Computed values

Crystal, Space group, Functional, Result
monoclinic indium monoselenide, -, r²SCAN+D3(BJ), conventional cell volume (Z = 4) 214.8 Å³
Ge4Te3S, Pm-3m, PBEsol, unit cell volume 192.9 Å³; number of formula units Z 1
BaSrMg2, P4/mmm, r²SCAN, volume of the unit cell 157.4 Å³; number of atoms in the cell 4; volume per atom 39.34 Å³
SrYNO, P4/mmm, PBEsol, cell volume V (4 atoms) 61.92 Å³